Simulation summary

formula & space group & method & result \\
\hline
TiCuGe$_{2}$ & P-3m1 & r2SCAN & conventional cell volume 65.68 Å³; number of formula units Z 1 \\
MgCo$_{6}$AsP$_{3}$ & P-6m2 & r2SCAN & conventional cell volume (Z = 1) 127.7 Å³ \\
KVCl$_{6}$ & F-43m & r2SCAN+rVV10 & conventional cell volume 864.3 Å³; number of atoms in the cell 32; volume per atom 27.01 Å³ \\
6H-SiC & P63mc & PBE+D3 & conventional cell volume 124.5 Å³; number of formula units Z 6 \\
CdAgPO$_{4}$ & Cmcm & MACE-MPA-0+D3(BJ) (machine-learned potential) & conventional cell volume (Z = 4) 356.1 Å³; volume per atom 12.72 Å³ \\
PbGeO4 & Cmmm & PBEsol & conventional cell volume (Z = 2) 140.7 Å³ \\
1T-NbS2 & P-3m1 & r2SCAN+D3(BJ) & conventional cell volume 57.82 Å³; number of formula units Z 1 \\
LaAgZn & P-6m2 & revPBE+D3(BJ) & conventional cell volume 66.45 Å³; number of formula units Z 1 \\
Ag$_{8}$In$_{8}$SbTe$_{7}$S$_{7}$I & P1 & HSEsol & conventional cell volume (32 atoms) 921.0 Å³ \\
Al$_{7}$BN$_{8}$ & Cm & r2SCAN & conventional cell volume 313.9 Å³; number of formula units Z 2 \\
Sc$_{5}$AlN$_{6}$ & C2/m & PET-MAD-S 1.6+D3(BJ) (machine-learned potential) & conventional cell volume (24 atoms) 256.1 Å³; volume per atom 10.67 Å³ \\
NaAgCl$_{2}$ & Amm2 & PBEsol & conventional cell volume (Z = 2) 175.6 Å³ \\